According to HSE06, a substitutional As impurity at the Ge site (As(Ge)) in glassy GeO (atomic ratio Ge:O = 33.3:66.7) (remark: this method failed its lab check; a learned potential made the glass) has a standard deviation of the thermodynamic transition level ε(+1/0) with respect to the VBM, over sites of 0.13 eV, a standard deviation of the thermodynamic transition level ε(0/-1) with respect to the VBM, over sites of 0.65 eV and a standard deviation of the thermodynamic transition level ε(+1/-1) with respect to the VBM, over sites of 0.29 eV.